First-principles data

When a Mg dopant on an Y site in Y₃ONS₂ (C2/m) (4i Wyckoff site with reduced coordinates (0.2, 0, 0.67)) is calculated with DFT-HSE06 (remark: further charges may be stable), the transition level above valence band (0/-1) is 0.73 eV and the transition level below conduction band (0/-1) is 2.51 eV.